Calculated properties

[r2SCAN+U] TlMnO3 (space group C2/c, #15): net magnetic moment = 0.00 μB/formula unit
[r2SCAN+rVV10] GeAs2Te4 (space group R-3m, #166): net magnetic moment = 0.00 μB/formula unit
[DFT (r2SCAN)] ScCoIrGa (space group F-43m, #216): net magnetic moment = 0.00 μB/formula unit
[r2SCAN+U] Tl2ZnV3F12 (space group C2/m, #12): net magnetic moment = 7.00 μB/formula unit
[PBE+U] LiNi5O5F (space group P4/mmm, #123): net magnetic moment = 0.00 μB/formula unit
[WC] LiCaTiH6 (space group F-43m, #216) (remark: another spin order may be lower): net magnetic moment = 1.00 μB/formula unit
[DFT-PBEsol] ErCoAgB2 (space group I-4m2) (remark: another spin order may be lower): net magnetic moment = 2.63 μB/formula unit
[DFT (r2SCAN)] AgGaGe2P4 (space group I-42m, #121): net magnetic moment = 0.00 μB/formula unit
[DFT (r2SCAN)] Mn6AuAlC2 (space group P4/mmm) (remark: another spin order may be lower): net magnetic moment = 17.44 μB/formula unit
[DFT-PBEsol] BaMnSTe (space group Pmm2, #25) (remark: another spin order may be lower): net magnetic moment = 4.65 μB/formula unit
[rev-vdW-DF2+U+SOC] GdFe2B2 (space group I4/mmm, #139): net magnetic moment = 8.13 μB/formula unit
[DFT (r2SCAN)] WPd2 (space group I4/mmm, #139): net magnetic moment = 0.00 μB/formula unit
[DFT (r2SCAN)] LiTiAl2 (space group I4/mmm, #139): net magnetic moment = 0.00 μB/formula unit
[DFT-PBEsol] Ti4N5 (space group Cmcm): net magnetic moment = 0.00 μB/formula unit
[DFT-PBE] tetragonal TbPO4 (remark: 4f moments left out): net magnetic moment = 0.00 μB/formula unit
[DFT (r2SCAN)] MnAuGe (space group F-43m): net magnetic moment = 4.16 μB/formula unit